First-principles data

Task: estimate the r2SCAN with HSE06 band edges result for the point defect V(Ba) in BaMgO2 (No. 63) (in the growth that favours it most) (remark: further charges may be stable).
Answer: E_form (EF at midgap) 0.80 eV

Task: estimate the DFT-r2SCAN result for Cs2HfO3 (No. 63).
Answer: magnetic moment 0.00 μ_B/atom

Task: estimate the TPSS result for Ba2SrTi3O9 (No. 8) (+4.5% shear strain between [001] and [100]).
Answer: theoretical Eg 2.20 eV

Task: estimate the HSE06+D3 result for a free-standing 2D crystal of ZrSn3Se8 (No. 10) (1 layer).
Answer: theoretical direct band gap 0.977 eV

Q: What does DFT-r2SCAN give for CsAgAsCl6 (No. 5) (+1% uniaxial strain along [001], other dimensions held)?
A: The mean nearest-neighbor separation is 2.517 Å, the minimum first-shell coordination distance d_min of Ag is 2.450 Å and the d_max from Ag to its first coordination shell is 2.498 Å.

Task: estimate the DFT-r2SCAN result for Pt2Cu3Au3 (No. 71).
Answer: theoretical energy gap including spin-orbit interaction 0.00 eV

Task: estimate the MACE-MPA-0 (machine-learned potential) result for a neutral Pt vacancy (site 1 of 4) in VMoPt4Si6 (Pm) (24-atom cell, from the pure elements).
Answer: ΔEf 2.15 eV

Q: What does DFT-HSE06 give for Ce on Zr's site in amorphous ZrO2 (mean over sites) (remark: this method missed its lab check; a learned potential made the glass)?
A: The vertical (Franck–Condon) 0 → -1 transition level above the VBM is 4.19 eV, the vertical CTL (0 → -1) depth from the CBM is 1.02 eV, the vertical (Franck–Condon) -1 → 0 transition level above the VBM is 1.92 eV and the vertical CTL (-1 → 0) depth from the CBM is 3.28 eV.

Task: estimate the DFT-r2SCAN result for Zn substituting for Ge or Si at the interface between Si0.5Ge0.5 and the Ge(001) substrate (1.55×10¹⁴ per cm²) (remark: the alloy is an ordered stand-in).
Answer: segregation energy relative to bulk germanium 0.05 eV, segregation energy from bulk Si0.5Ge0.5 -0.35 eV and partition energy in Si0.5Ge0.5 relative to Ge 0.41 eV

Q: What does DFT-r2SCAN give for La3Pd4Ga7 (No. 12)?
A: The imaginary part of the dielectric constant due to interband transitions at 3 eV is 10 and the imaginary part of the dielectric constant due to interband transitions at 5 eV is 7.6.

Task: estimate the DFT-r2SCAN result for Mg2Ni21B6 (No. 225).
Answer: avg. Bader vol. (Mg) 5.1 Å3, avg. Bader vol. (Ni) 11.0 Å3 and avg. Bader vol. (B) 7.1 Å3

Q: What does r2SCAN with HSE06 band edges give for the point defect V(Ti) in Cs3LiTi7O16 (No. 1) (site 1a at 0.2 0.1 0.62, in the growth that favours it most)?
A: The formation energy E_f of the defect with charge +4 for a Fermi level at the top of the valence band is 2.21 eV, the formation energy E_f of the defect with charge +3 for a Fermi level at the top of the valence band is 2.25 eV, the formation energy E_f of the defect with charge +1 for a Fermi level at the top of the valence band is 4.10 eV, the formation energy E_f of the defect with charge 0 for a Fermi level at the top of the valence band is 5.45 eV, the formation energy E_f of the defect with charge -1 for a Fermi level at the top of the valence band is 6.86 eV and the formation energy E_f of the defect with charge -4 for a Fermi level at the top of the valence band is 12.28 eV.

Q: What does DFT-r2SCAN give for the 121Sb Mössbauer resonance in SrSbS3 (No. 62)?
A: The isomer shift at Sb nuclei (InSb standard) is -4.01 mm/s, the Sb Mössbauer quadrupole coupling constant e²qQ is 3.26 mm/s, the antimony electric field gradient (Vzz) is -7.43 ×10²¹ V/m² and the EFG asymmetry parameter η at the Sb site is 0.04.

Q: What does DFT-r2SCAN give for GdMoB4 (No. 55)?
A: The avg. Bader vol. (Gd) is 14.6 Å3, the avg. Bader vol. (Mo) is 13.2 Å3 and the avg. Bader vol. (B) is 9.2 Å3.

Q: What does DFT-HSE06 give for Li4MoBr6F (F-43m)?
A: The theoretical smallest direct band-gap energy Eg,dir is 3.19 eV.

Task: estimate the DFT-PBEsol result for Y6In2O (No. 225).
Answer: E_f -0.97 eV per atom

Q: What does r2SCAN+rVV10 give for Ba2Ag2S3 (No. 12)?
A: The dNN(Ag–S) is 2.54 Å and the dNN(Ba–S) is 3.05 Å.

Q: What does a dielectric-dependent hybrid + SOC give for the interface of β-(Al0.125Ga0.875)2O3 with β-Al0.75In0.25GaO3 on β-Al0.5Ga1.5O3(001) (remark: this method failed a lab check: barrier for holes)?
A: The valence band offset of β-(Al0.125Ga0.875)2O3 with respect to β-Al0.75In0.25GaO3 is 0.0170 eV.

Q: What does optB86b-vdW give for PbGeAs2 (No. 122)?
A: The E_f is 0.11 eV per atom.

Q: What does r2SCAN shifted to the HSE06 gap give for NaLi2NpS4 (No. 119)?
A: The long-wavelength limit of the optical refractive index n∞ is 2.66, the electronic part of the relative permittivity (εel) is 7.10, the refractive index at 589 nm is 3.15, the long-wavelength refractive-index anisotropy is 0.318, the Δn(589 nm) is 0.631 and the direct optical absorption onset E_onset at 1 μm⁻¹ is 1.68 eV.

Q: What does DFT-r2SCAN give for Ba2BiVO6 (No. 36)?
A: The powder d_eff is 1.30 pm/V, the maximum SHG coefficient d for parallel pump and harmonic polarizations is 2.09 pm/V and the Miller's delta is 0.073 pm/V.

Task: estimate the PET-OMat-S (machine-learned potential) result for Ba2NiZnAs2 (No. 187).
Answer: bulk modulus B0 43 GPa

Q: What does SevenNet-0 (machine-learned potential) give for VAs (No. 109)?
A: The volume is 15.4 A^3/atom.

Q: What does r2SCAN+rVV10 give for Ba2GdGaS5 (P-1)?
A: The average net Bader charge per Ba atom is 1.51 e, the average net Bader charge per Gd atom is 1.92 e, the average net Bader charge per Ga atom is 1.24 e and the average net Bader charge per S atom is -1.24 e.